Task: estimate the r2SCAN+rVV10 result for AuAsSe [Cm].
Answer: first-neighbor distance r(As–Se) 2.41 Å and first-neighbor distance r(Au–As) 2.51 Å

Task: estimate the r2SCAN+rVV10 result for Bi(HF)(BF4)2F [P21/m].
Answer: first-neighbor distance r(H–F) 0.98 Å, first-neighbor distance r(B–F) 1.35 Å and first-neighbor distance r(Bi–F) 2.19 Å

Q: What does r2SCAN give for ScCrC2 [P6_3/mmc]?
A: The shortest C–C bond length is 1.53 Å, the first-neighbor distance r(Cr–C) is 2.03 Å and the first-neighbor distance r(Sc–C) is 2.40 Å.

Task: estimate the r2SCAN result for Ti3CSe [Cmcm].
Answer: first-neighbor distance r(Ti–C) 2.09 Å and first-neighbor distance r(Ti–Se) 2.56 Å